Task: estimate the DFT (r2SCAN) result for CuNi2La (R-3m).
Answer: conventional cell volume (hexagonal axes) 209.8 Å³ and number of atoms in the cell 12

Task: estimate the hybrid DFT (HSE06) result for C54 TiGe2 (Fddd).
Answer: conventional cell volume (24 atoms) 376.2 Å³

Task: estimate the r²SCAN+D3(BJ) result for RbKSeBr3Cl3 (R3m).
Answer: conventional cell volume (hexagonal axes, 54 atoms) 1584 Å³

Task: estimate the DFT-PBE result for T′-Pr2CuO4 (I4/mmm).
Answer: conventional cell volume (Z = 2) 188.0 Å³

Q: What does DFT-PBEsol give for Pd3W3SiGe2 (P-6)?
A: The conventional cell volume is 132.9 Å³, the number of atoms in the cell is 9 and the volume per atom is 14.77 Å³.

Q: What does MACE-MPA-0 (machine-learned potential) give for SnCdLi2 (Fm-3m)?
A: The conventional cell volume is 302.5 Å³ and the number of formula units Z is 4.

Q: What does DFT (LDA) give for ordered ZnSe0.5S0.5 (P-4m2)?
A: The conventional cell volume is 79.78 Å³ and the number of atoms in the cell is 4.

Task: estimate the DFT (r2SCAN) result for SrCa2In2N4 (Cm).
Answer: conventional cell volume 308.9 Å³ and number of atoms in the cell 18

Task: estimate the GFN1-xTB (tight binding) result for MoW3S5Se3 (Pm) (remark: doubtful: it relaxed to a cell whose proportions differ from the given one's by over 8%).
Answer: conventional cell volume 213.8 Å³ and number of formula units Z 1

Q: What does r²SCAN+rVV10 give for Sc3ThP4 (Cmmm)?
A: The conventional cell volume (Z = 2) is 327.5 Å³ and the volume per atom is 20.47 Å³.

Task: estimate the DFT (r2SCAN) result for RhGa3O6 (Cm).
Answer: conventional cell volume 215.2 Å³ and number of formula units Z 2

Task: estimate the MACE-MPA-0 (machine-learned potential) result for GaAl3In6P2As8 (C2).
Answer: conventional cell volume 1057 Å³ and number of formula units Z 2